First-principles data

| formula | space group | case | theory | remark | result |
|---|---|---|---|---|---|
| ZnRu₆Zr₅ | Immm, orthorhombic | - | DFT (r2SCAN) | - | states at the Fermi level 0.36 per eV per atom |
| Lu₄Ca₃O₉ | R32, rhombohedral | - | hybrid DFT (HSE06) | - | computed smallest direct gap 5.087 eV |
| NiHfP | Pnma, orthorhombic | - | DFT (r2SCAN) | - | unscreened plasma energy of free electrons 2.76 eV; least unscreened plasma energy over polarisations 2.35 eV; lowest plasmon 20.76 eV; sunlight absorbed by an opaque piece 50 %; daylight through a 10 nm film 24 %; width of hyperbolic range 0.00 eV |
| BaCaPdO3 | C2/m | - | hybrid DFT (HSE06) | - | computed least direct gap 2.40 eV; computed band gap with spin-orbit coupling 2.10 eV |
| CrFeCuAgO₄ | Pmc2₁, orthorhombic | - | r²SCAN+U | - | computed band gap 1.27 eV |
| Pd₂NiF₈ | C2/m, monoclinic | - | r²SCAN+U | - | volume 12.3 Å³/atom |
| Pt₄Rh₄Ru | I4/mmm, tetragonal | - | DFT (r2SCAN) | - | states at the Fermi level 1.38 per eV per atom |
| Ga₄In₂Sb₅P | Cm, monoclinic | - | DFT (r2SCAN) | - | volume 29.2 Å³/atom |
| ZnMg₂Se₂Te | Cmc2₁, orthorhombic | - | hybrid DFT (HSE06) | - | computed smallest direct gap 3.070 eV; hole mass (harmonic mean over directions) 0.489 m_e |
| InSiTe₃ | - | sheet, isotropic in-plane strain of +1.5% | hybrid DFT (HSE06) | - | mean electron mass 0.34 m_e |
| NbO₂ | Fm3̄m, cubic | - | mBEEF | - | density of states within about 0.2 eV of the Fermi level 1.172 states/eV per atom; mean Fermi velocity 1.811 10⁵ m/s; energy relative to the I41/a structure 330.3 meV/atom |
| NbBiO₄ | I4₁/a, tetragonal | - | DFT (r2SCAN) | elastically unstable | elastic constant (C11) 208 GPa; elastic constant (C12) 132 GPa; elastic constant (C13) 76.1 GPa; elastic constant (C33) 170 GPa; elastic constant (C44) 28.0 GPa; elastic constant (C66) 3.9 GPa |
| Dy₂BaTe₄ | Pnma, orthorhombic | - | r²SCAN+rVV10 | - | mean electron mass 0.43 m_e |
| EuIBr | Pnma, orthorhombic | - | r²SCAN+rVV10 | - | elastic constant (C11) 54.5 GPa; elastic constant (C12) 27.2 GPa; elastic constant (C13) 20.5 GPa; elastic constant (C22) 45.8 GPa; elastic constant (C23) 30.6 GPa; elastic constant (C33) 56.8 GPa |
| Pt₃Co₄ | I4/mmm, tetragonal | - | DFT (r2SCAN) | - | interband ε2 (3 eV) 12; interband ε2 (5 eV) 5.7 |
| CsKCl2F2 | I4mm | - | DFT (r2SCAN) | - | computed widest gap near the Fermi level 3.209 eV; computed gap between filled and empty levels 3.209 eV |